Task: estimate the r2SCAN+rVV10 result for MnGe6Se8 (R-3).
Answer: cell volume V (hexagonal axes, 45 atoms) 1109 Å³

Task: estimate the PBEsol result for ScY2InO6 (R3).
Answer: cell volume V (hexagonal axes) 392.9 Å³ and number of atoms in the cell 30

Task: estimate the SG4 result for Cu2HgTe2 (Pmmn).
Answer: cell volume V 211.8 Å³ and number of atoms in the cell 10

Q: What does PET-OMat-S (machine-learned potential) give for TiAg2Cu3Al4 (Cm)?
A: The cell volume V (20 atoms) is 310.4 Å³.